r2SCAN run on Ca2La2MgTi3O12 [P1] finished: La 5d orbital occupancy per atom = 1.2, centroid of the occupied La 5d PDOS (E_VBM = 0) = -2.56 eV, La 4f orbital occupancy per atom = 0.2, centroid of the occupied La 4f PDOS (E_VBM = 0) = -1.50 eV, Ti 3d orbital occupancy per atom = 2.0, centroid of the occupied Ti 3d PDOS (E_VBM = 0) = -3.04 eV